Calculated properties

formula; space group; system; theory; remark; substitution energy [eV]
Cu₃CoTi₄; P4mm; titanium-site magnesium (site 1 of 3), 1 in 16; DFT (PBEsol); -; 1.46
Co₇Ti₄Ge₆; Im-3m; titanium-site lithium, 1 in 8; r2SCAN+SOC; doubtful: it includes the strain energy of another functional's geometry; 1.04
InIr₂Zr; I4/mmm; indium-site tin, 1 in 8; AM05; doubtful: it includes the strain energy of another functional's geometry; -0.25
TaZr₅N₆; Pm; nitrogen-site arsenic (next to 1 Ta and 5 Zr), 1 in 12; DFT (PBEsol); -; 5.00
Cu₂AgAu₄; Pbam; gold-site palladium (12-fold site), 1 in 16; DFT (r2SCAN); -; -0.20
Sn₆AuCo; R-3; gold-site silver, 1 in 4; DFT (PBEsol); -; 0.55
MgHg2Zn2Te5; R3m; Ga substituting for Hg (site 1 of 2), 1 in 8; DFT (PBEsol); -; 0.30
Ni6SiSb; P4/mmm; Bi substituting for Si, 1 in 4; rMS-RPBEl; doubtful: it includes the strain energy of another functional's geometry; 2.92
CaSn3S4; Cmmm; Br substituting for S (next to 2 Ca and 4 Sn), 1 in 16; SOGGA11; doubtful: it includes the strain energy of another functional's geometry; 2.03
BaSrGe3; C2/c; Sn substituting for Ge (site 2 of 3), 1 in 18; hybrid DFT (HSE06); -; -0.01
Ge2Si3C2; R3m; As substituting for Ge (site 1 of 4), 1 in 12; hybrid DFT (HSE06); -; -0.21
Sc2Ru4GaAl; P4/mmm; Sn substituting for Ga, 1 in 4; DFT (PBEsol); -; -0.10